When Sc3TiFe2Si4 [Cm, no. 8] is calculated with r2SCAN, the volume that the moments add is 1.95 % and the magnetic deformation is 0.41 %.